According to DFT-r2SCAN, polar LiOsO3 has a volume of the unit cell (hexagonal axes) of 293.4 Å³, a number of formula units Z of 6 and a volume per atom of 9.780 Å³.
According to DFT-PBE, LiAlSn2O6 (Pmm2, No. 25) has a volume of the unit cell (Z = 1) of 126.0 Å³.
According to DFT-r2SCAN, MgZn3O4 (P4/mmm, No. 123) has a volume of the unit cell of 76.96 Å³ and a number of formula units Z of 1.
According to SevenNet-0 (machine-learned potential), Sn3Pb3O8 (Pm, No. 6) (remark: doubtful: it relaxed to a cell whose proportions differ from the given one's by over 8%) has a volume of the unit cell of 244.7 Å³, a number of formula units Z of 1 and a volume per atom of 17.48 Å³.
At the r2SCAN+U level, UVF6 (R-3, No. 148) shows a volume of the unit cell (hexagonal axes) of 381.1 Å³ and a number of formula units Z of 3.
According to PET-MAD-S 1.6 (machine-learned potential), CoNiCuAl3 (Amm2) has a volume of the unit cell (12 atoms) of 143.5 Å³.
According to DFT-PBE, SrPtAl2Si (I4mm) has a volume of the unit cell of 199.1 Å³ and a number of formula units Z of 2.
According to DFT-PBE, Pb2SnHfO6 (P4/mmm, No. 123) has a volume of the unit cell (10 atoms) of 143.7 Å³ and a volume per atom of 14.37 Å³.
According to DFT-r2SCAN, Ce4AmO10 (I4/mmm) has a volume of the unit cell of 399.3 Å³ and a number of formula units Z of 2.
At the PET-MAD-S 1.6 (machine-learned potential) level, In6NSb3As2 (Cm) shows a volume of the unit cell of 689.3 Å³ and a number of formula units Z of 2.
At the PET-OMat-S (machine-learned potential) level, TaW3Mo4 (P2/m, No. 10) shows a volume of the unit cell of 129.6 Å³ and a number of atoms in the cell of 8.
At the MACE-MPA-0 (machine-learned potential) level, Cu2Nb2O7 (C2/m, No. 12) shows a volume of the unit cell of 307.3 Å³ and a number of atoms in the cell of 22.